Simulation summary

| formula | space group | method | result |
|---|---|---|---|
| In6Pt4Ba | I-42m, No. 121 | r2SCAN | nearest neighbours (Pt–In) 2.66 Å; nearest neighbours (Ba–Pt) 3.39 Å |
| Ce3CmV4O16 | C222, No. 21 | r2SCAN+U | nearest neighbours (V–O) 1.71 Å; nearest neighbours (Cm–O) 2.40 Å; nearest neighbours (Ce–O) 2.42 Å |